Task: estimate the r2SCAN meta-GGA result for Al1 As4 Ga1 Mg1 Sn1 [I-4, tetragonal] (at a pressure of 3 GPa).
Answer: lowest optical phonon at the zone centre (negative if imaginary) 70.96 cm⁻¹